Simulation summary

## Ti2GaAl [Pmmm]
MACE-MPA-0 (machine-learned potential) results
conventional cell volume: 63.50 Å³
number of formula units Z: 1

## Sb2ZrO5 [Cmc21]
SevenNet-0 (machine-learned potential) results
conventional cell volume (Z = 4): 509.6 Å³

## SrLi2O2 [I4_1/amd]
r2SCAN results
conventional cell volume: 273.0 Å³
number of formula units Z: 4

## KSrRhF6 [P312]
PBEsol results
conventional cell volume: 147.2 Å³
number of formula units Z: 1

## InGaS2Se [Cm]
PBEsol results
conventional cell volume: 242.9 Å³
number of atoms in the cell: 10
volume per atom: 24.29 Å³

## CsRbCaH4 [Cmcm]
HSE06 results
conventional cell volume: 630.3 Å³
number of atoms in the cell: 28
volume per atom: 22.51 Å³

## TiMnAl [P3m1]
r2SCAN results
conventional cell volume: 91.08 Å³
number of atoms in the cell: 6

## Li2NbBiO6 [R3]
MACE-MPA-0 (machine-learned potential) results
conventional cell volume (hexagonal axes, Z = 3): 373.3 Å³
volume per atom: 12.44 Å³

## Ag6AsPO8 [P23]
PBEsol results
conventional cell volume: 220.8 Å³
number of formula units Z: 1
volume per atom: 13.80 Å³

## KRbNaHoF6 [F-43m]
SevenNet-l3i5 (machine-learned potential) results
conventional cell volume (Z = 4): 710.7 Å³

## Y3SnN [P63/mmc]
r2SCAN results
conventional cell volume: 226.3 Å³
number of formula units Z: 2

## cubic perovskite strontium titanate
PBE results
conventional cell volume (Z = 1): 61.22 Å³

## HgInGaSe4 [I-4]
HSE06+D3 results
conventional cell volume (14 atoms): 361.6 Å³
volume per atom: 25.83 Å³

## Te2O3F2 [P-1]
r²SCAN+rVV10 results
conventional cell volume (Z = 2): 198.2 Å³

## Ba2PbSnO6 [P4/mmm]
PBEsol results
conventional cell volume: 149.7 Å³
number of atoms in the cell: 10

## TaH2 [Fm-3m]
PBEsol results
conventional cell volume: 90.64 Å³
number of formula units Z: 4

## Zr3TiO8 [C222]
PBEsol results
conventional cell volume: 324.8 Å³
number of atoms in the cell: 24

## HfTa2W3 [P-3m1]
SCAN+rVV10 results
conventional cell volume: 100.5 Å³
number of formula units Z: 1
volume per atom: 16.75 Å³

## TlAl [Cmmm]
PET-OMAD-S (machine-learned potential) results
conventional cell volume (Z = 2): 93.20 Å³
volume per atom: 23.30 Å³

## SmRh3C [Pm-3m]
r2SCAN results
conventional cell volume: 73.00 Å³
number of atoms in the cell: 5
volume per atom: 14.60 Å³

## Ge [Cmcm]
HSE06 results
conventional cell volume (8 atoms): 183.6 Å³

## SrPdAgGe2 [F222]
r2SCAN results
conventional cell volume: 411.1 Å³
number of atoms in the cell: 20
volume per atom: 20.55 Å³

## LuTeH [P-6m2]
HSE06 results
conventional cell volume: 55.12 Å³
number of formula units Z: 1

## Cd3ZnS2Se2 [P3m1]
PBEsol results
conventional cell volume: 199.5 Å³
number of formula units Z: 1